{"formula": "Ta4Si", "sg": "P4/mbm", "xc": "r²SCAN", "density [g/cm³]": 14.71, "energy above competing phases [meV/atom]": 101, "cohesive energy [eV/atom]": 7.59, "states at Fermi level [per eV per atom]": 0.75}
{"formula": "a-Sn25.3Ge5.2Zn4.2O65.3", "xc": "r²SCAN+rVV10", "remark": "a learned potential made the glass", "density [g/cm³]": 6.157, "Young's modulus [GPa]": 111.408, "mean coordination of the cations": 5.471, "mean bond length [Å]": 2.023, "formation energy [eV/atom]": -1.712}